Simulation summary

Task: estimate the r2SCAN+rVV10 result for rhombohedral Se3Th2 in R-3m, No. 166.
Answer: unit cell volume (hexagonal axes, Z = 3) 449.4 Å³ and volume per atom 29.96 Å³

Task: estimate the DFT (r2SCAN) result for rhombohedral Ir3Sn2Zr2 in R3m, No. 160.
Answer: unit cell volume (hexagonal axes, 21 atoms) 399.2 Å³

Q: What does hybrid DFT (HSE06) give for rhombohedral PrS3Tl3 in R-3, No. 148?
A: The cell volume (hexagonal axes, 42 atoms) is 1372 Å³.

Task: estimate the PET-OMat-S (machine-learned potential) result for monoclinic Fe2NaS4Tl in C2, No. 5.
Answer: unit cell volume 353.0 Å³, number of formula units Z 2 and volume per atom 22.06 Å³

Q: What does rev-vdW-DF2 give for fluorite-type Cl2Sr?
A: The conventional cell volume (12 atoms) is 337.0 Å³.

Task: estimate the PET-OMAD-S (machine-learned potential) result for trigonal CdMgSSe in P3m1, No. 156.
Answer: volume of the conventional unit cell 101.4 Å³ and number of formula units Z 1

Task: estimate the vdW-DF3-opt2 result for L12 Rh3Ti.
Answer: unit-cell volume 55.82 Å³ and number of formula units Z 1

Q: What does DFT-PBEsol give for CrBr2 in P42/mnm (remark: doubtful: it relaxed to a cell whose proportions differ from the given one's by over 8%)?
A: The cell volume (Z = 2) is 150.0 Å³.

Task: estimate the r2SCAN+rVV10 result for tetragonal LaSeSn in P4/nmm, No. 129.
Answer: volume of the conventional unit cell (Z = 2) 169.3 Å³

Task: estimate the PET-OMat-S (machine-learned potential) result for TiTaIrRu5 in Pmm2.
Answer: cell volume V 116.8 Å³, number of formula units Z 1 and volume per atom 14.60 Å³

Q: What does DFT (LDA) give for rhombohedral Au3Ca2Si in R-3m, No. 166?
A: The volume of the unit cell (hexagonal axes) is 345.4 Å³ and the number of formula units Z is 3.

Q: What does HSEsol give for monoclinic Ca2La2NiO7 in Pc, No. 7?
A: The cell volume V is 299.0 Å³ and the number of atoms in the cell is 24.

Task: estimate the SevenNet-0 (machine-learned potential) result for tetragonal N3Ti2Y in I4/mmm, No. 139.
Answer: unit-cell volume 136.4 Å³ and number of formula units Z 2

Q: What does DFT-PBEsol give for tetragonal Co4Nb3Ta in I4mm, No. 107?
A: The conventional cell volume is 221.8 Å³ and the number of atoms in the cell is 16.

Q: What does DFT (r2SCAN) give for hexagonal Hf2Mn3Ni in P63/mmc, No. 194?
A: The unit-cell volume is 186.6 Å³ and the number of formula units Z is 2.

Q: What does DFT (r2SCAN) give for tetragonal BaLi2S4Sn in I-42m, No. 121?
A: The unit cell volume is 383.7 Å³ and the number of formula units Z is 2.

Q: What does hybrid DFT (HSE06) give for PbO in P213?
A: The unit cell volume is 161.7 Å³ and the number of atoms in the cell is 8.

Q: What does MACE-MPA-0 (machine-learned potential) give for Cs2CuF6K double perovskite?
A: The unit cell volume (Z = 4) is 759.9 Å³.

Q: What does PET-OMAD-S (machine-learned potential) give for rhombohedral AlLaO3 in R-3c, No. 167?
A: The unit-cell volume (hexagonal axes) is 329.2 Å³, the number of atoms in the cell is 30 and the volume per atom is 10.97 Å³.

Q: What does DFT-PBEsol give for hexagonal BaO3Pt in P63/mmc, No. 194?
A: The unit-cell volume is 151.0 Å³, the number of formula units Z is 2 and the volume per atom is 15.10 Å³.

Q: What does PET-OMAD-S (machine-learned potential) give for cubic AuLiSb in P-43m, No. 215?
A: The unit cell volume is 259.5 Å³, the number of formula units Z is 4 and the volume per atom is 21.63 Å³.

Task: estimate the hybrid DFT (HSE06) result for hexagonal OY3 in P6322, No. 182.
Answer: volume of the conventional unit cell (Z = 2) 188.4 Å³

Task: estimate the DFT (LDA) result for TaVN2 in P-6.
Answer: volume of the conventional unit cell (Z = 3) 121.8 Å³

Q: What does SevenNet-l3i5 (machine-learned potential) give for monoclinic Al2GaInO6 in Cm, No. 8?
A: The conventional cell volume is 223.2 Å³, the number of formula units Z is 2 and the volume per atom is 11.16 Å³.